DFT results

P-4m2 InGaAs2(100) [zincblende (110)] on P-3m1 Mg3Nb6O11(01-12) by r²SCAN+rVV10 => interface separation energy 1.32 J m-2, shortest nearest-neighbour distance across the interface 2.06 Å, interfacial dipole 1.37 eV
MgI2(0001) [P-3m1] on top of K2Pt(110) [Fm-3m], lattice match 2 by r²SCAN+rVV10 => interface separation energy 0.257 J m-2, shortest nearest-neighbour distance across the interface 2.99 Å, interfacial dipole 0.321 eV
Pa-3 FeS2(100) on F-43m GaAs(100) by r²SCAN+rVV10 => interface separation energy 1.23 J m-2, shortest nearest-neighbour distance across the interface 2.38 Å, interfacial dipole 0.287 eV
Ir(111) [Fm-3m] on top of Pd5B2(201) [C2/c] by r²SCAN+rVV10 => interface separation energy 3.83 J m-2, shortest nearest-neighbour distance across the interface 2.10 Å, contact potential difference V_CPD 0.75 eV
In(101) [I4/mmm] on top of Nb3B4(001) [Immm], lattice match 4 by r²SCAN+rVV10 => interface separation energy 3.18 J m-2, shortest nearest-neighbour distance across the interface 2.81 Å, contact potential difference V_CPD -0.0616 eV
Hf(0001) on Sr-ended SrHfO3(101) (orthorhombic perovskite structure) by r²SCAN+rVV10 (remark: this method failed a lab check: a work of adhesion's change between two substrates) => work of interfacial separation per unit area 1.39 J m-2, metal–substrate work of adhesion W_a (not exceeding 2σ_metal) 1.39 J m-2, Young contact angle θ_Y 111 °
ZnO(11-20) [P6_3mc] on top of Ba3SiO5(110) [I4/mcm] by r²SCAN+rVV10 => interface separation energy 1.59 J m-2, shortest nearest-neighbour distance across the interface 1.91 Å, interfacial dipole 2.12 eV
P-6m2 WN(0001) on Fm-3m CoSi2(111) by r²SCAN+rVV10 => interface separation energy 4.92 J m-2, shortest nearest-neighbour distance across the interface 2.43 Å, contact potential difference V_CPD 0.0651 eV
R-3m Y2C(0001) on Fm-3m Cu(110) by r²SCAN+rVV10 => interface separation energy 2.74 J m-2, shortest nearest-neighbour distance across the interface 2.64 Å, contact potential difference V_CPD -0.501 eV
P21/m ZrS3(001) on F-43m ScNiSb(110), fit 2 by r²SCAN+rVV10 => interface separation energy 0.963 J m-2, shortest nearest-neighbour distance across the interface 2.23 Å, interfacial dipole 0.629 eV
RuO2(100) [P4_2/mnm] on top of Ti2InN(0001) [P6_3/mmc], lattice match 3 by r²SCAN+rVV10 => interface separation energy 5.71 J m-2, shortest nearest-neighbour distance across the interface 1.88 Å, contact potential difference V_CPD 0.911 eV
HgF2(110) [Fm-3m] on top of Sc2Se3(001) [Fddd] by r²SCAN+rVV10 => interface separation energy 1.63 J m-2, shortest nearest-neighbour distance across the interface 1.93 Å
PtSi(101) [Pnma] on top of Ba2NF(0001) [R-3m] by r²SCAN+rVV10 (remark: this method failed a lab check: work of separation) => interface separation energy 0.96 J m-2
AlPO4(0001) [P3_121] on top of Al2O3(0001) [R-3c] by r²SCAN+rVV10 => interface separation energy 3.05 J m-2, shortest nearest-neighbour distance across the interface 1.72 Å, interfacial dipole 2.19 eV
Hf2N2S(0001) [P-3m1] on top of MgI2(0001) [P-3m1] by r²SCAN+rVV10 => interface separation energy 0.250 J m-2, shortest nearest-neighbour distance across the interface 3.56 Å, interfacial dipole 0.226 eV
RuO2(110) [P4_2/mnm] on top of WC(10-10) [P-6m2] by r²SCAN+rVV10 => interface separation energy 2.17 J m-2, shortest nearest-neighbour distance across the interface 1.41 Å, contact potential difference V_CPD 0.0595 eV